{"formula": "NbNi2Al (Heusler)", "source": "measured", "Sommerfeld coefficient [mJ/(mol K²)]": 10.948}
{"formula": "ReSi (P213, FeSi type)", "source": "measured", "Sommerfeld coefficient [mJ/(mol K²)]": 4.28}
{"formula": "CeSi1.90 (zero field, at 0 K)", "source": "measured", "Sommerfeld coefficient [mJ/(mol K²)]": 188}
{"formula": "YbB12 (approximate, field-induced metallic phase above about 45-59 T; nearly zero below the transition field)", "source": "measured", "Sommerfeld coefficient [mJ/(mol K²)]": 60.1}
{"formula": "UCo2Ge2 (HT modification)", "source": "measured", "Sommerfeld coefficient [mJ/(mol K²)]": 62}
{"formula": "PuCoGa5 (approximate)", "source": "measured", "Sommerfeld coefficient [mJ/(mol K²)]": 77}
{"formula": "Hf2InC (211 MAX phase)", "source": "measured", "Sommerfeld coefficient [mJ/(mol K²)]": 3.4}
{"formula": "HfNbTaTiV (Im-3m, bcc)", "source": "measured", "Sommerfeld coefficient [mJ/(mol K²)]": 41.75}